Calculated properties

According to r²SCAN, NiVTe$_2$ in Pmna has a V/N of 23.1 Å³ per atom.

According to r²SCAN, Ga6Sn in P4/nbm has a V/N of 19.7 Å³ per atom.

According to r2SCAN+rVV10, La3GaP4 in Pnma has a V/N of 25.0 Å³ per atom.

At the r2SCAN+rVV10 level, FrK$_2$Ag$_3$P$_2$ in R$\bar{3}$m shows a V/N of 27.3 Å³ per atom.

According to GGA-PBEsol, Cs$_3$VTe$_4$ in I$\bar{4}$3m has a V/N of 44.8 Å³ per atom.

According to r2SCAN+U, CoGeRuO$_6$ in P$\bar{3}$1c has a V/N of 10.2 Å³ per atom.

At the DFT-LDA level, B1 indium(II) selenide shows a V/N of 23.9 Å³ per atom.

According to MS-B86bl, RaSrSTe in R3m (+3% uniaxial strain along [0001]) has a V/N of 38.0 Å³ per atom.

At the r²SCAN level, LaCoB$_4$ in Pbam shows a V/N of 10.7 Å³ per atom.

According to r²SCAN, Sc$_4$MgB$_4$ON$_2$ in P$\bar{3}$m1 has a V/N of 10.6 Å³ per atom.

According to r2SCAN+rVV10, Ba$_4$InBi$_8$ in Pmm2 has a V/N of 36.4 Å³ per atom.

At the r2SCAN+SOC level, KSbF6 in Fm-3m shows a V/N of 22.8 Å³ per atom.

At the GGA-PBEsol level, TaWN2 in P-6m2 (-2.4% biaxial strain in the (0001) plane) shows a V/N of 10.0 Å³ per atom.

According to r²SCAN, Rb3WO3F3 in R3 has a V/N of 19.0 Å³ per atom.

At the HSE level, kesterite CdAg$_2$SnS$_4$ shows a V/N of 24.9 Å³ per atom.

According to GGA-PBEsol, Ca$_2$HgO$_2$Cl$_2$ in C2/m has a V/N of 20.2 Å³ per atom.